Computed values

When LaRe4Ge2 (I41/amd) (element: Ge) is calculated with r²SCAN, harmonic, the 1D u_rms(Ge) at 298 K (r2SCAN) is 0.063 Å.